{"compound": "cubic perovskite CsF3Sr", "system": "hole carriers", "method": "r²SCAN+SOC", "maximum S²σ/τ at 300 K [×10¹⁰ W/(m K² s)]": 65, "maximum S²σ/τ at 600 K [×10¹⁰ W/(m K² s)]": 67, "maximum S²σ/τ at 900 K [×10¹⁰ W/(m K² s)]": 59}
{"compound": "Ba3(AsO4)2", "space_group": "R-3m", "system": "electrons", "method": "HSE06+SOC", "maximum S²σ/τ at 300 K [×10¹⁰ W/(m K² s)]": 2.6, "maximum S²σ/τ at 600 K [×10¹⁰ W/(m K² s)]": 7.3, "maximum S²σ/τ at 900 K [×10¹⁰ W/(m K² s)]": 13}
{"compound": "orthorhombic Ca2O7Ta2", "space_group": "Cmc2_1", "system": "electron carriers", "method": "r²SCAN+SOC", "maximum S²σ/τ at 300 K [×10¹⁰ W/(m K² s)]": 4.3, "maximum S²σ/τ at 600 K [×10¹⁰ W/(m K² s)]": 8.7, "maximum S²σ/τ at 900 K [×10¹⁰ W/(m K² s)]": 13}
{"compound": "trigonal BaO6TeZr", "space_group": "P-31c", "system": "electron carriers", "method": "HSE06+SOC", "maximum S²σ/τ at 300 K [×10¹⁰ W/(m K² s)]": 6.0, "maximum S²σ/τ at 600 K [×10¹⁰ W/(m K² s)]": 16, "maximum S²σ/τ at 900 K [×10¹⁰ W/(m K² s)]": 24}